DFT results

Formula	Space group	Theory	Result
Cu8TiPt2	Cm	PET-OMat-S (machine-learned potential)	conventional cell volume 285.8 Å³; number of atoms in the cell 22
AuCaBi	F-43m	hybrid DFT (HSE06)	conventional cell volume (Z = 4) 330.0 Å³
Sn8Se5STe2	F222	PET-MAD-S 1.6 (machine-learned potential)	conventional cell volume 1817 Å³; number of atoms in the cell 64
titania	P63/mmc	rigid-ion Morse (force field)	conventional cell volume (Z = 4) 279.3 Å³
Mg3O2S	C2/m	r2SCAN+rVV10	conventional cell volume 1351 Å³; number of atoms in the cell 96
RbCuH2	Immm	DFT (r2SCAN)	conventional cell volume (Z = 4) 277.0 Å³
HfZrAg8	C2/m	DFT (r2SCAN)	conventional cell volume 360.7 Å³; number of formula units Z 2
Gd2MgNi2	P4/mbm	DFT (r2SCAN)	conventional cell volume (10 atoms) 204.7 Å³